Calculated properties

Ge1 Li2 Pb1 S2 Se1 Te1 (Cm) by HSE06 -> mean distance from S to its 3 nearest neighbours 2.437 Å, mean distance from Te to its 3 nearest neighbours 2.709 Å